Simulation summary

LDA gives trigonal Pt3 S8 Zr1 in P-3m1 a volume of the unit cell (Z = 1) of 218.8 Å³.
PBEsol+SOC predicts that Sr2CoGe in R3m has a volume of the unit cell (hexagonal axes) of 357.0 Å³ and a number of formula units Z of 3.
r²SCAN+rVV10 gives tetragonal Ag1 Na2 S4 Ta1 in I-4 a volume of the unit cell of 376.3 Å³, a number of formula units Z of 2 and a volume per atom of 23.52 Å³.
PET-OMat-S (machine-learned potential) predicts that rhombohedral Mg2 Pb3 S3 Se2 in R3m has a volume of the unit cell (hexagonal axes) of 730.1 Å³, a number of atoms in the cell of 30 and a volume per atom of 24.34 Å³.
r2SCAN gives rhombohedral magnesium indium selenide in R-3m a volume of the unit cell (hexagonal axes, Z = 3) of 587.6 Å³ and a volume per atom of 27.98 Å³.
r2SCAN gives triclinic Al3 P4 S12 Sc1 Se4 in P1 a volume of the unit cell of 577.6 Å³, a number of formula units Z of 1 and a volume per atom of 24.07 Å³.
optB88-vdW gives beta-tungsten monoboride in Cmcm a volume of the unit cell of 84.81 Å³, a number of atoms in the cell of 8 and a volume per atom of 10.60 Å³.
r2SCAN predicts that hexagonal Al1 Cu1 Lu1 in P63/mmc has a volume of the unit cell (Z = 2) of 110.0 Å³.